We ran PET-OMAD-S (machine-learned potential) on Zn₃Se₂Te [P31m, No. 157] and found that its volume of the unit cell (12 atoms) is 290.4 Å³. We ran HSE06 on lithium aluminum selenide (LiAlSe₂) [I4̄2d, No. 122] and found that its volume of the conventional unit cell (16 atoms) is 371.0 Å³ and its volume per atom is 23.19 Å³. We ran r2SCAN on Dy₅Lu₃Ir₂Ga₂ [F4̄3m, No. 216] and found that its unit-cell volume (Z = 8) is 2336 Å³. When NaCl-type barium monoxide is calculated with LDA, the cell volume V is 162.6 Å³ and the number of atoms in the cell is 8. We ran r2SCAN+U on Mg₃₀MnCrO₃₂ [P4/mmm, No. 123] and found that its unit-cell volume (64 atoms) is 601.6 Å³. We ran r2SCAN on Sr₃PbTe₄ [P4/mmm, No. 123] and found that its conventional cell volume is 296.5 Å³ and its number of atoms in the cell is 8. We ran PET-MAD-S 1.6 (machine-learned potential) on NaClF [I4/mmm] and found that its unit cell volume (12 atoms) is 204.3 Å³. We ran PET-MAD-S 1.6 (machine-learned potential) on TlIn [R3̄m, No. 166] and found that its unit cell volume (hexagonal axes, Z = 3) is 169.3 Å³. We ran HSE06 on AuNi₅ [Cmmm, No. 65] (remark: doubtful: the cell isn't fully relaxed) and found that its unit cell volume is 148.9 Å³ and its number of atoms in the cell is 12. We ran LDA on AlBN₂ [P4̄m2, No. 115] and found that its unit-cell volume (8 atoms) is 62.91 Å³. When BaV₅O₈ [P4/m, No. 83] is calculated with r2SCAN-L, the unit cell volume (14 atoms) is 150.6 Å³ and the volume per atom is 10.76 Å³. We ran r2SCAN on Fe2RhIrAl [I4mm] and found that its cell volume V is 131.5 Å³ and its number of formula units Z is 2. When ordered Ga₀.₇₅Al₀.₂₅As₀.₅Sb₀.₅ [Pmm2, No. 25] is calculated with PBEsol, the unit cell volume is 205.0 Å³, the number of atoms in the cell is 8 and the volume per atom is 25.63 Å³. When ordered Mg₀.₄Zn₀.₆ [Fdd2, No. 43] is calculated with r2SCAN, the unit cell volume (40 atoms) is 699.6 Å³ and the volume per atom is 17.49 Å³. When BeO [F-43m] is calculated with r2SCAN, the volume of the unit cell (8 atoms) is 54.96 Å³ and the volume per atom is 6.870 Å³. When Ti₂Si [P6₃/mmc, No. 194] is calculated with r2SCAN, the volume of the conventional unit cell (6 atoms) is 89.76 Å³. When Ni2In-type MnCoGe is calculated with PBEsol, the unit cell volume is 70.21 Å³ and the number of formula units Z is 2. When tantalum diselenide (TaSe₂) [R3̄m, No. 166] is calculated with optB88-vdW, the unit-cell volume (hexagonal axes, 9 atoms) is 210.0 Å³. When IrNiCuAg₄ [Cm, No. 8] is calculated with HISS, the unit cell volume is 211.6 Å³, the number of atoms in the cell is 14 and the volume per atom is 15.12 Å³. When NaCuMnSe₂S [Cmcm, No. 63] is calculated with r2SCAN, the unit cell volume is 465.1 Å³, the number of formula units Z is 4 and the volume per atom is 19.38 Å³. We ran PBEsol on ZrHfRu2 [Fm-3m] and found that its cell volume V is 267.3 Å³ and its number of formula units Z is 4. When Mg₆CuAl [Amm2, No. 38] is calculated with PET-OMAD-S (machine-learned potential), the volume of the unit cell is 310.6 Å³, the number of atoms in the cell is 16 and the volume per atom is 19.41 Å³. When CoNi5 [Cmmm] is calculated with PBEsol, the unit cell volume (12 atoms) is 124.7 Å³. We ran r2SCAN on Heusler PrAu₂In and found that its conventional cell volume is 361.9 Å³, its number of formula units Z is 4 and its volume per atom is 22.62 Å³. When BeHg₃S₄ [P4̄3m, No. 215] is calculated with PBEsol, the unit-cell volume is 176.5 Å³ and the number of formula units Z is 1. When FeCo₃B₄ [Pm, No. 6] is calculated with PET-OMat-S (machine-learned potential), the unit cell volume (8 atoms) is 62.38 Å³. When CoPt3Si4 [Pm] is calculated with PBE, the unit cell volume (8 atoms) is 115.1 Å³. When PdPt₅GeSi₅ [Pm, No. 6] is calculated with MACE-MPA-0 (machine-learned potential), the unit cell volume (12 atoms) is 176.4 Å³. We ran r2SCAN on TiNbCr₄ [F4̄3m, No. 216] and found that its volume of the conventional unit cell is 324.0 Å³ and its number of atoms in the cell is 24. We ran r2SCAN on Ni₃CdB [Pm3̄m, No. 221] and found that its unit-cell volume is 57.80 Å³, its number of formula units Z is 1 and its volume per atom is 11.56 Å³. We ran r2SCAN on AuCuAg [P3m1, No. 156] and found that its volume of the unit cell (Z = 1) is 46.94 Å³. When Li4Mg2Pt3Ge3 [P3m1] is calculated with r2SCAN, the volume of the conventional unit cell (Z = 1) is 173.8 Å³.